Calculated properties

| compound | symmetry | theory | remark | lattice thermal conductivity along a at 300 K by the Boltzmann equation in r2SCAN+U [W/(m K)] | lattice thermal conductivity along b at 300 K by the Boltzmann equation in r2SCAN+U [W/(m K)] | lattice thermal conductivity along c at 300 K by the Boltzmann equation in r2SCAN+U [W/(m K)] | lattice thermal conductivity in its best direction at 300 K by the Boltzmann equation in r2SCAN+U [W/(m K)] | mean lattice thermal conductivity with one isotope of each element at 300 K by the Boltzmann equation in r2SCAN+U [W/(m K)] |
|---|---|---|---|---|---|---|---|---|
| MnTaO4 | P-1 | r2SCAN+U | without scattering by spins | 8.35 | 10.13 | 6.63 | 11.03 | 8.50 |